Crystal  Space group  System  experiment  Theory  Remark  Workfunction [eV]
Sc₆Ir₇Al₁₆(111) surface  Fm-3m, cubic  outermost layer 3 Sc, subsurface 3 Al  -  DFT (r2SCAN)  -  3.52
Rh₃Bi₂Se₂(001) surface  C2/m, monoclinic  -  -  DFT (r2SCAN)  -  4.42
Mn₁₁Pd₂₁(100) surface  P4/mmm, tetragonal  outermost layer Mn₄Pd₄, subsurface MnPd₇  -  DFT (r2SCAN)  -  4.48
AuCu₈  -  (101) surface slab, roughly 10 Å in thickness, a {311} face of the cubic parent, outermost copper substituted with silver  -  DFT (r2SCAN)  -  4.09
MnFe₂Co₈Ni(010) surface  Cmm2, orthorhombic  t_film = 5.2 Å  -  hybrid DFT (HSE06)  -  4.14
IrPdGe₂(100) surface  Pmn2₁, orthorhombic  t_film = 7.3 Å  -  OFR2  -  4.61
YRhIr(011) surface  Imma, orthorhombic  outermost layer a half-occupied layer of Rh, subsurface Y  -  DFT (r2SCAN)  -  2.84
SnZnS2  -  sheet, two layers, turned 180°, S over a hollow  -  rVV10  doubtful  3.41
Ba₂Pt(11-20) surface  R-3m, rhombohedral  t_film = 13.5 Å  -  DFT (r2SCAN)  -  2.25
Th₃OsPt₂(101) surface  Pnma, orthorhombic  -  -  DFT (r2SCAN)  -  3.44
DyCr₂Si₂(001) surface  I4/mmm, tetragonal  outermost layer Dy, subsurface Si  -  DFT (r2SCAN)  -  2.82
PtGaSi  P4/nmm  (100) surface  -  DFT (r2SCAN)  -  4.78
IrIn(210) surface  Pm-3m, cubic  -  -  DFT (r2SCAN)  -  4.47
Ni₂MnAl(100) surface  Fm-3m, cubic  outermost layer 2 Ni, subsurface MnAl  -  DFT (r2SCAN)  -  4.29
Ta₅Pt₂(001) surface  I4/mmm, tetragonal  -  -  DFT (r2SCAN)  -  4.85
Mo₂CrB₂(100) surface  P4/mbm, tetragonal  outermost layer Cr, subsurface B  -  DFT (r2SCAN)  -  4.10
HoSnGe(131) surface  Cmcm, orthorhombic  -  -  DFT (r2SCAN)  -  4.03
FeCo₂B(101) surface  Pnma, orthorhombic  -  -  DFT (r2SCAN)  -  4.34
Y₄RhPd₃(011) surface  Pmm2, orthorhombic  outermost layer a half-occupied layer of Y, subsurface Y, Pd and Rh  -  DFT (r2SCAN)  -  3.22
La₅Zn₂Sn(001) surface  I4/mcm, tetragonal  outermost layer 2 La, subsurface LaZn₂  -  DFT (r2SCAN)  -  2.65
NdCoSi₃(001) surface  I4mm, tetragonal  outermost layer Nd, subsurface Si  -  DFT (r2SCAN)  -  2.74
Mn (manganese metal)  I-43m, cubic  (211) slab, outermost layer Mn (out of 6 Mn), subsurface Mn  Mn (I-43m): work function 4.1 eV (photoelectric)  DFT (r2SCAN)  -  3.83
TiVSb4  P4/mcc  (110) surface  -  DFT (r2SCAN)  -  4.79
Co₃In₂O₈(101) surface  C2/m, monoclinic  -  -  DFT (r2SCAN)  -  5.40
Pd₅Te₆(10-1) surface  C2/m, monoclinic  -  -  DFT (r2SCAN)  -  5.00
PtPd₄(110) surface  I4/m, tetragonal  t_film = 8.7 Å  -  HSE12s  -  4.99
Mn₂Ga₂Si  -  (0001) surface slab, ~10 Å thick, indexed on the ordered crystal's axes, outermost Ga replaced by In  -  DFT (PBEsol)  -  4.42
YCu2  Imma  (011) surface  -  DFT (r2SCAN)  -  3.02
HfTiC2  -  (100) film, about 10 Å thick ({110} on the underlying cubic axes), with Mo for the outermost Ti  -  DFT (r2SCAN)  -  4.00
YCo₂Al₁₀(001) surface  Cmcm, orthorhombic  outermost layer YAl₄, subsurface Al  -  DFT (r2SCAN)  -  3.90
Pd₂TiIn(100) surface  Fm-3m, cubic  outermost layer a half-occupied layer of Pd, subsurface TiIn  -  DFT (r2SCAN)  -  4.28
ScRu₂Bi(110) surface  Fm-3m, cubic  t_film = 9.1 Å  -  DFT (PBEsol)  -  4.08